First-principles data

| compound | symmetry | system | experiment | theory | remark | result |
|---|---|---|---|---|---|---|
| S2 Si1 | Pa-3, no. 205 | - | S2 Si1 (orthorhombic, Ibam): density 2.04 g/cm³ | r²SCAN+D3(BJ) | - | theoretical density 3.317 g/cm3; average nearest-neighbour interatomic distance 2.329 Å; cell parameter a 5.694 Å; shortest distance between silicon and a neighbouring atom 2.329 Å |
| Hf7Ta2HgGa2C6Bi2 | R-3m | - | - | r²SCAN+rVV10 | - | theoretical density 12.28 g/cm3; ΔE vs. competing phases 22 meV per atom; crystal binding energy relative to isolated atoms 6.87 eV atom⁻¹; DOS at the Fermi level 0.30 per eV per atom |
| Y2Pt5Ge3 | C2/c | no spin | - | DFT (r2SCAN) | - | theoretical density 12.59 g/cm3; crystal binding energy relative to isolated atoms 5.78 eV atom⁻¹; DOS at the Fermi level 0.486 per eV per atom |
| Cd1 Hg1 Se1 Te1 | R3m, no. 160 | - | - | DFT (r2SCAN) | - | theoretical density 6.676 g/cm3; average nearest-neighbour interatomic distance 2.707 Å; cell parameter a 4.510 Å; unit cell dimension c 22.01 Å; average distance from the Hg site to its 4 nearest neighbors 2.756 Å |
| Mn1 Ni24 O30 Zn5 | C2/m, no. 12 | - | - | r²SCAN+U | - | theoretical density 6.76 g/cm3; ΔE vs. competing phases 23 meV per atom |
| Ag2 Cl3 Li1 | Cmc2_1, no. 36 | - | - | DFT (r2SCAN) | - | theoretical density 3.75 g/cm3; ΔE vs. competing phases 30 meV per atom; crystal binding energy relative to isolated atoms 2.96 eV atom⁻¹ |
| Cu2HgGeTe3S | Cm | - | - | r²SCAN+rVV10 | - | theoretical density 6.54 g/cm3; ΔE vs. competing phases 36 meV per atom; crystal binding energy relative to isolated atoms 3.12 eV atom⁻¹; DOS at the Fermi level 0.02 per eV per atom |
| Ca5 Cr1 Ni2 O8 | P4/mmm, no. 123 | - | - | DFT (r2SCAN) | - | theoretical density 4.247 g/cm3; average nearest-neighbour interatomic distance 2.194 Å; cell parameter a 4.553 Å; unit cell dimension c 9.387 Å; average distance from the Ca site to its 6 nearest neighbors 2.325 Å |
| In1 Te3 Y1 Zn1 | Cmcm, no. 63 | - | - | r²SCAN+rVV10 | - | theoretical density 5.85 g/cm3 |
| Al1 Fe3 N4 | P-43m, no. 215 | - | - | DFT (r2SCAN) | - | theoretical density 4.76 g/cm3; ΔE vs. competing phases 58 meV per atom; crystal binding energy relative to isolated atoms 5.06 eV atom⁻¹ |
| zinc-blende MnSe | F-43m | - | MnSe (Fm-3m): density 5.45 g/cm³; MnSe (α, Fm-3m): cohesive energy 697.5 kJ/mol (298 K, mass spectrometry) | r²SCAN+rVV10 | - | theoretical density 4.53 g/cm3; crystal binding energy relative to isolated atoms 3.99 eV atom⁻¹ |
| Ca2CdZnTe2Se2 | Pmm2 | - | - | DFT (r2SCAN) | - | theoretical density 4.129 g/cm3; average nearest-neighbour interatomic distance 2.683 Å; cell parameter a 4.430 Å; unit cell dimension b 9.237 Å; unit cell dimension c 6.595 Å; average distance from the Ca site to its 4 nearest neighbors 2.927 Å |
| As1 Se1 V2 | P-6m2, no. 187 | - | - | r²SCAN+rVV10 | - | theoretical density 6.13 g/cm3; ΔE vs. competing phases 65 meV per atom; crystal binding energy relative to isolated atoms 4.71 eV atom⁻¹ |
| Ag1 Ca1 Eu1 Si3 | Fmmm, no. 69 | - | - | DFT (r2SCAN) | - | theoretical density 4.87 g/cm3; ΔE vs. competing phases -10 meV per atom; crystal binding energy relative to isolated atoms 4.09 eV atom⁻¹; DOS at the Fermi level 0.32 per eV per atom |
| Sr3Ir2Sn2 | Pbcm | - | - | r²SCAN+rVV10 | - | theoretical density 7.90 g/cm3; ΔE vs. competing phases 14 meV per atom; crystal binding energy relative to isolated atoms 4.60 eV atom⁻¹; DOS at the Fermi level 0.37 per eV per atom |
| Ge22As19Te28Se31 glass (at.%) | - | - | - | r²SCAN+rVV10 | a learned potential made the glass | density (d) 4.821 g/cm3; Young's modulus 20.646 GPa; mean coordination number ⟨r⟩ 2.640; average bond length d_avg 2.512 Å; formation energy E_f -0.037 eV atom⁻¹ |